1. Cd1 Cl6 Cu1 Tl2 in I4/m: r2SCAN+rVV10 Cu spin moment magnitude (with SOC) 0.56 Bohr magnetons
2. As2 Fe1 Hf3 Sc3 in P-62m: DFT (r2SCAN) Sc spin moment magnitude (with SOC) 0.17 Bohr magnetons, Fe spin moment magnitude (with SOC) 1.93 Bohr magnetons, total spin moment (SOC included) 3.10 μB per formula unit
3. Cm(BF4)3 in P63/m: DFT (r2SCAN) Cm spin moment magnitude (with SOC) 6.35 Bohr magnetons, total spin moment (SOC included) 6.84 μB per formula unit
4. Fe1 Ru2 W1 in P4/mmm: DFT (r2SCAN) Fe spin moment magnitude (with SOC) 2.66 Bohr magnetons
5. Co1 Cu1 Ru1 Ta1 in Pmmm: DFT (r2SCAN) Co spin moment magnitude (with SOC) 1.42 Bohr magnetons
6. Fe1 Pt1 V2 in P4/mmm: DFT (r2SCAN) V spin moment magnitude (with SOC) 1.48 Bohr magnetons, Fe spin moment magnitude (with SOC) 2.64 Bohr magnetons, total spin moment (SOC included) 0.87 μB per formula unit
7. RhPd2Pt8 in C2/m: DFT (r2SCAN) Rh spin moment magnitude (with SOC) 0.75 Bohr magnetons, Pd spin moment magnitude (with SOC) 0.16 Bohr magnetons, Pt spin moment magnitude (with SOC) 0.22 Bohr magnetons, total spin moment (SOC included) 2.73 μB per formula unit
8. K2Y2NpS6 in C2/m: r2SCAN+rVV10 Np spin moment magnitude (with SOC) 2.77 Bohr magnetons
9. La2NiIrO6 in P21/c: DFT (r2SCAN) Ni spin moment magnitude (with SOC) 1.62 Bohr magnetons
10. Co3 Yb1 in R-3m: DFT (r2SCAN) Yb spin moment magnitude (with SOC) 0.10 Bohr magnetons, total spin moment (SOC included) 4.71 μB per formula unit
11. Fe6 Ni5 Pt1 in Cmmm: DFT (r2SCAN) Fe spin moment magnitude (with SOC) 2.99 Bohr magnetons, Ni spin moment magnitude (with SOC) 0.78 Bohr magnetons, Pt spin moment magnitude (with SOC) 0.36 Bohr magnetons, total spin moment (SOC included) 21.11 μB per formula unit
12. Co1 Cr2 Pt9 in P4/mmm: DFT (r2SCAN) Cr spin moment magnitude (with SOC) 3.22 Bohr magnetons, Co spin moment magnitude (with SOC) 2.30 Bohr magnetons